First-principles data

Task: estimate the r²SCAN result for orthorhombic ordered Mg1.5Zn1.5Au (Cmcm, No. 63).
Answer: DOS at the Fermi level (SOC included) 0.31 per eV per atom

Q: What does r²SCAN give for orthorhombic Ca2Rh3Ir2B4 (Fmmm, No. 69)?
A: The DOS at the Fermi level (SOC included) is 0.33 per eV per atom and the E_coh (SOC) is 5.94 eV/atom.

Task: estimate the r²SCAN result for orthorhombic Hf4RhPd (Cmmm, No. 65).
Answer: DOS at the Fermi level (SOC included) 0.60 per eV per atom

Q: What does r²SCAN+rVV10 give for BaPd2Bi (Pmmn)?
A: The DOS at the Fermi level (SOC included) is 0.48 per eV per atom.

Task: estimate the r²SCAN result for hexagonal MgHf5 (P-62m, No. 189).
Answer: DOS at the Fermi level (SOC included) 0.67 per eV per atom and E_coh (SOC) 5.23 eV/atom

Q: What does r²SCAN give for La2Au3SnGe4 (P-4m2)?
A: The DOS at the Fermi level (SOC included) is 0.36 per eV per atom.

Task: estimate the r²SCAN result for orthorhombic Bi2MnRhO8 (Cmmm, No. 65).
Answer: DOS at the Fermi level (SOC included) 0.22 per eV per atom

Task: estimate the r²SCAN result for eta-carbide-type Ti4Ir2O.
Answer: DOS at the Fermi level (SOC included) 0.88 per eV per atom and E_coh (SOC) 6.32 eV/atom

Task: estimate the r²SCAN result for hexagonal Pd6ZnSb2 (P-62m, No. 189).
Answer: DOS at the Fermi level (SOC included) 0.31 per eV per atom

Q: What does r²SCAN give for Y6In5Sn (Immm)?
A: The DOS at the Fermi level (SOC included) is 0.47 per eV per atom.

Task: estimate the r²SCAN result for Sr4AgAu (P4/mmm).
Answer: DOS at the Fermi level (SOC included) 0.81 per eV per atom

Task: estimate the r²SCAN+rVV10 result for monoclinic NiPt5Se12 (C2/m, No. 12).
Answer: DOS at the Fermi level (SOC included) 0.13 per eV per atom